Calculations on Pd2Ge (space group I4/mmm) with r²SCAN yield an E_hull of 79 meV/atom, an atomisation energy per atom of 4.47 eV atom⁻¹, a DOS at EF of 0.29 per eV per atom, an unenhanced Sommerfeld coefficient γ of 2.04 mJ/(mol K²) and a density of 9.61 g/cm³. Experiment gives Pd2Ge (Fe2P type, P-62m) a density of 10.69 g/cm³ (X-ray density).

With r²SCAN, we obtain for ScCo2BC (space group Cmcm) an E_hull of 69 meV/atom, an atomisation energy per atom of 5.81 eV atom⁻¹, a DOS at EF of 0.54 per eV per atom, an unenhanced Sommerfeld coefficient γ of 6.40 mJ/(mol K²) and a density of 6.00 g/cm³.

With r²SCAN, we obtain for La21Fe8Si7C12 (space group Fm-3m) an E_hull of 7 meV/atom, an atomisation energy per atom of 5.49 eV atom⁻¹, a DOS at EF of 0.36 per eV per atom, an unenhanced Sommerfeld coefficient γ of 41.3 mJ/(mol K²) and a density of 5.84 g/cm³.

With r²SCAN+rVV10, we obtain for amorphous Si80B20 oxynitride with 30% N (remark: a learned potential made the glass) a vibrational entropy at room temperature of 1.46 k_B per atom and a zero-point energy (ZPE) of 112 meV/atom.

With r²SCAN, we obtain for Ta6NbRu5 (space group Immm) an E_hull of 25 meV/atom, an atomisation energy per atom of 7.51 eV atom⁻¹, a DOS at EF of 0.69 per eV per atom, an unenhanced Sommerfeld coefficient γ of 19.6 mJ/(mol K²), a density of 14.59 g/cm³ and a SOC-corrected formation energy of -0.382 eV atom⁻¹.

Calculations on CuNiSnS4 (space group Imma) with r²SCAN yield an E_hull of 26 meV/atom, an atomisation energy per atom of 3.83 eV atom⁻¹, a DOS at EF of 0.28 per eV per atom, an unenhanced Sommerfeld coefficient γ of 4.62 mJ/(mol K²), a density of 4.80 g/cm³ and a SOC-corrected formation energy of -0.452 eV atom⁻¹.

With r²SCAN, we obtain for La2OSeF2 (space group P6_3/m) a Cv(50 K) of 33.6 J/(mol K), a Cv(100 K) of 79.2 J/(mol K), a Cv(200 K) of 121.2 J/(mol K), a Cv(298 K) of 135.0 J/(mol K), a Cv(600 K) of 145.8 J/(mol K) and a Cv(1000 K) of 148.2 J/(mol K).

Calculations on SrCd2C3N6 (space group C2/m) with PBEsol yield an average electronic part of the relative permittivity of 4.127, a mean coefficient of linear thermal expansion at room temperature of 9.948 ×10⁻⁶ K⁻¹, a Grüneisen coefficient at a temperature of 300 K of 1.114, a heat capacity at constant pressure (300 K) of 212.4 J/(mol K), a third-law entropy at 298.15 K of 258.4 J/(mol K) and a directionally averaged long-wavelength refractive index of 2.031.

Calculations on amorphous SiOxNy (N/(N+O) = 0.38) with r²SCAN+rVV10 (remark: a learned potential made the glass; the cells have voids) yield a vibrational entropy at room temperature of 1.43 k_B per atom and a zero-point energy (ZPE) of 108 meV/atom.

Calculations on Sc3Co8In (space group P3m1) with r²SCAN yield an E_hull of 3 meV/atom, an atomisation energy per atom of 4.59 eV atom⁻¹, a DOS at EF of 0.91 per eV per atom, an unenhanced Sommerfeld coefficient γ of 25.7 mJ/(mol K²) and a density of 7.24 g/cm³.

Calculations on Ni5O4(AsO4)2 (space group C2/m) with r²SCAN yield an E_hull of 39 meV/atom, an atomisation energy per atom of 4.47 eV atom⁻¹, a DOS at EF of 0.24 per eV per atom, an unenhanced Sommerfeld coefficient γ of 10.8 mJ/(mol K²) and a density of 5.27 g/cm³.

Calculations on Ca2PdNbO6 (space group P2_1/m) with r²SCAN yield a phonon contribution to the entropy (T = 50 K) of 9 J/(mol K), a phonon contribution to the entropy (T = 100 K) of 44 J/(mol K), a phonon contribution to the entropy (T = 200 K) of 127 J/(mol K), a phonon contribution to the entropy (T = 298 K) of 199 J/(mol K), a phonon contribution to the entropy (T = 600 K) of 352 J/(mol K) and a phonon contribution to the entropy (T = 1000 K) of 475 J/(mol K).

With r²SCAN, we obtain for Sr6Ga2N (space group P2_1/c) an E_hull of 14 meV/atom, an atomisation energy per atom of 2.80 eV atom⁻¹, a DOS at EF of 0.17 per eV per atom, an unenhanced Sommerfeld coefficient γ of 3.60 mJ/(mol K²) and a density of 3.68 g/cm³.

Calculations on Sr2MgCu3Sn4 (space group P-4m2) with r²SCAN yield an E_hull of 36 meV/atom, an atomisation energy per atom of 3.38 eV atom⁻¹, a DOS at EF of 0.37 per eV per atom, an unenhanced Sommerfeld coefficient γ of 8.8 mJ/(mol K²), a density of 6.16 g/cm³ and a SOC-corrected formation energy of -0.378 eV atom⁻¹.

Calculations on HfPtZn2 (space group F-43m) with r²SCAN yield an E_hull of 79 meV/atom, an atomisation energy per atom of 4.36 eV atom⁻¹, a DOS at EF of 0.40 per eV per atom, an unenhanced Sommerfeld coefficient γ of 3.72 mJ/(mol K²), a density of 13.19 g/cm³ and a SOC-corrected formation energy of -0.609 eV atom⁻¹.

Calculations on YBr3 (space group R-3) with r²SCAN+rVV10 yield a Cv(50 K) of 49.6 J/(mol K), a Cv(100 K) of 77.6 J/(mol K), a Cv(200 K) of 92.8 J/(mol K), a Cv(298 K) of 96.4 J/(mol K), a Cv(600 K) of 98.8 J/(mol K) and a Cv(1000 K) of 99.6 J/(mol K).